First-principles data

r2SCAN predicts that Zn2Cd3S3Se2 (R3m) has a unit cell volume (hexagonal axes) of 727.8 Å³ and a number of formula units Z of 3.
PBEsol gives Ta3VPt12 (Fmm2) a unit cell volume (64 atoms) of 970.3 Å³.
r2SCAN gives LiTlTiF6 (P312) a unit cell volume of 141.9 Å³ and a number of formula units Z of 1.
r2SCAN gives Mg2RhPt3Si4 (P-4m2) a unit cell volume of 160.1 Å³ and a number of atoms in the cell of 10.
r2SCAN+U predicts that CeFe2TiO6 (P21/c) has a unit cell volume (Z = 2) of 231.8 Å³ and a volume per atom of 11.59 Å³.
LAK gives Eu3In2P4 (Pnnm) a unit cell volume of 476.3 Å³, a number of formula units Z of 2 and a volume per atom of 26.46 Å³.
r2SCAN gives Ba2ZnB6O12 (R-3) a unit cell volume (hexagonal axes, Z = 3) of 720.7 Å³ and a volume per atom of 11.44 Å³.
MACE-MPA-0 (machine-learned potential) gives TlBiSe2 (R-3m) a unit cell volume (hexagonal axes) of 372.6 Å³ and a number of formula units Z of 3.
r2SCAN predicts that Cu5AuAg2In6Sn2 (Fmm2) has a unit cell volume of 1222 Å³ and a number of atoms in the cell of 64.
rVV10 predicts that ZrWSe4 (P2/m) has a unit cell volume (6 atoms) of 139.3 Å³.
r2SCAN predicts that LaMnRhP2 (I-4m2) has a unit cell volume (10 atoms) of 178.7 Å³.
HSE06 predicts that GaAl3As2PSb (Pm) has a unit cell volume (8 atoms) of 190.6 Å³.